Task: estimate the HSE06 result for Y2PoO2 (space group C2/c).
Answer: magnetic moment 0.00 μB/formula unit

Q: What does r2SCAN give for Ba2PaO4 (space group Pbam)?
A: The magnetic moment is 1.00 μB/formula unit.

Task: estimate the r2SCAN result for V3Mo2Au (space group P4/mmm).
Answer: magnetic moment 0.00 μB/formula unit

Task: estimate the rVV10 result for Hf2VS4Te2 (space group C2/m) (remark: another spin order may be lower).
Answer: magnetic moment 1.52 μB/formula unit